* SnNbMoO6 in P4_2nm, no. 102: r2SCAN+U one-dimensional r.m.s. amplitude of vibration of tin atoms at 298 K 0.058 Å, one-dimensional r.m.s. amplitude of vibration of niobium atoms at 298 K 0.059 Å, one-dimensional r.m.s. amplitude of vibration of molybdenum atoms at 298 K 0.055 Å, one-dimensional r.m.s. amplitude of vibration of oxygen atoms at 298 K 0.075 Å
* GeSb2Te4 in R3m: r2SCAN+rVV10 one-dimensional r.m.s. amplitude of vibration of germanium atoms at 298 K 0.125 Å, one-dimensional r.m.s. amplitude of vibration of antimony atoms at 298 K 0.128 Å, one-dimensional r.m.s. amplitude of vibration of tellurium atoms at 298 K 0.112 Å
* Y2NiTiO6 in P2_1/c, no. 14: r2SCAN+U one-dimensional r.m.s. amplitude of vibration of yttrium atoms at 298 K 0.069 Å, one-dimensional r.m.s. amplitude of vibration of nickel atoms at 298 K 0.062 Å, one-dimensional r.m.s. amplitude of vibration of titanium atoms at 298 K 0.062 Å, one-dimensional r.m.s. amplitude of vibration of oxygen atoms at 298 K 0.075 Å
* CaCu5-type SrCu5 in P6/mmm: r2SCAN meta-GGA one-dimensional r.m.s. amplitude of vibration of strontium atoms at 298 K 0.098 Å, one-dimensional r.m.s. amplitude of vibration of copper atoms at 298 K 0.095 Å
* Li2CN2 in I4/mmm, no. 139: r2SCAN meta-GGA one-dimensional r.m.s. amplitude of vibration of lithium atoms at 298 K 0.128 Å, one-dimensional r.m.s. amplitude of vibration of carbon atoms at 298 K 0.106 Å, one-dimensional r.m.s. amplitude of vibration of nitrogen atoms at 298 K 0.119 Å
* Sr4MgFe2O6S2 in P-4m2, no. 115: r2SCAN meta-GGA one-dimensional r.m.s. amplitude of vibration of strontium atoms at 298 K 0.080 Å, one-dimensional r.m.s. amplitude of vibration of magnesium atoms at 298 K 0.093 Å, one-dimensional r.m.s. amplitude of vibration of iron atoms at 298 K 0.067 Å, one-dimensional r.m.s. amplitude of vibration of oxygen atoms at 298 K 0.089 Å, one-dimensional r.m.s. amplitude of vibration of sulfur atoms at 298 K 0.092 Å
* Ga2CrMoO6 in C2/c, no. 15: r2SCAN+U one-dimensional r.m.s. amplitude of vibration of gallium atoms at 298 K 0.065 Å, one-dimensional r.m.s. amplitude of vibration of chromium atoms at 298 K 0.059 Å, one-dimensional r.m.s. amplitude of vibration of molybdenum atoms at 298 K 0.058 Å, one-dimensional r.m.s. amplitude of vibration of oxygen atoms at 298 K 0.075 Å
* BiF5 in I4/m: r2SCAN+rVV10 one-dimensional r.m.s. amplitude of vibration of bismuth atoms at 298 K 0.108 Å, one-dimensional r.m.s. amplitude of vibration of fluorine atoms at 298 K 0.152 Å